formula  space group  functional  remark  result
monoclinic InSiTe3  C2/m  r2SCAN + spin-orbit coupling  The undoped crystal's own electrons and holes change the coefficient by 10 μV/K or more up to 10¹⁸ per cm³ at 600 K and up to 10¹⁹ at 900 K, and the second set's often at heavier doping and lower temperature too. Those values, of which some even have their sign reversed, hang on the gap, and on giving electrons and holes the same relaxation time. r2SCAN usually makes a gap too narrow. HSE06 gives these bands a gap of 0.91 eV  undoped electrical conductivity over relaxation time along the best-conducting direction at 600 K 0.016 ×10¹⁸ per Ω m s; undoped electrical conductivity over relaxation time along the best-conducting direction at 900 K 0.25 ×10¹⁸ per Ω m s; intrinsic conductivity per relaxation time σ/τ at 600 K along the second most conductive axis 0.012 ×10¹⁸ per Ω m s; intrinsic conductivity per relaxation time σ/τ at 900 K along the second most conductive axis 0.18 ×10¹⁸ per Ω m s; relaxation-time-normalized conductivity at 600 K (undoped, third-highest principal value) 0.0072 ×10¹⁸ per Ω m s; relaxation-time-normalized conductivity at 900 K (undoped, third-highest principal value) 0.13 ×10¹⁸ per Ω m s
cubic Ru3ZrC  Pm-3m  r2SCAN + spin-orbit coupling  The undoped crystal's own electrons and holes change the coefficient by 10 μV/K or more up to 10²¹ per cm³ at 300 K, up to 10²¹ at 600 K and up to 10²¹ at 900 K, and the second set's often at heavier doping and lower temperature too. Those values hang on the overlap, and on giving electrons and holes the same relaxation time. r2SCAN can close a real gap. HSE06 gives these bands no gap  electrical conductivity per relaxation time σ/τ of the undoped material at 300 K 350 ×10¹⁸ per Ω m s; electrical conductivity per relaxation time σ/τ of the undoped material at 600 K 360 ×10¹⁸ per Ω m s; electrical conductivity per relaxation time σ/τ of the undoped material at 900 K 360 ×10¹⁸ per Ω m s